DFT results

At the DFT-r2SCAN level, Mg5ZrZn6 (Cmmm) shows an unscreened Drude plasma energy of 4.56 eV, a minimum unscreened plasma energy over polarizations of 4.27 eV, a lowest plasmon energy ħω_pl of 12.70 eV, a LSPR quality factor −ε′/ε″ (λ = 633 nm) of 0.50, a solar absorptance of an opaque sample of 30 % and a luminous transmittance of a 10 nm thick film of 17 %.
At the DFT-r2SCAN level, Sc2Cu2Zn (Immm) shows an unscreened Drude plasma energy of 4.13 eV, a minimum unscreened plasma energy over polarizations of 3.91 eV, a lowest plasmon energy ħω_pl of 13.19 eV, a LSPR quality factor −ε′/ε″ (λ = 633 nm) of 0.78, a solar absorptance of an opaque sample of 35 % and a luminous transmittance of a 10 nm thick film of 38 %.
At the DFT-r2SCAN level, SrAu5Al (I-4m2) shows an unscreened Drude plasma energy of 4.57 eV, a LSPR quality factor −ε′/ε″ (λ = 633 nm) of 0.39, a solar absorptance of an opaque sample of 34 %, a luminous transmittance of a 10 nm thick film of 25 %, a bandwidth of hyperbolic dispersion of 0.00 eV and a mean ε2 over 800–2500 nm (interband only, no Drude term) of 38.
At the DFT-r2SCAN level, BaCu2Al3 (P6/mmm) shows an unscreened Drude plasma energy of 4.91 eV, a minimum unscreened plasma energy over polarizations of 4.70 eV, a lowest plasmon energy ħω_pl of 11.90 eV, a LSPR quality factor −ε′/ε″ (λ = 633 nm) of 0.36, a solar absorptance of an opaque sample of 36 % and a luminous transmittance of a 10 nm thick film of 22 %.